- In(101) contact on B₆As(101̄1): r2SCAN+rVV10 with HSE06 band edges (remark: this method failed a lab check: a barrier's change between two metals on one substrate) Schottky barrier height for electrons 2.10 eV, Schottky barrier height for holes 1.29 eV
- La(111) on BN(0001) (layered boron nitride structure): r2SCAN+rVV10 with HSE06 band edges Schottky barrier height for electrons 1.53 eV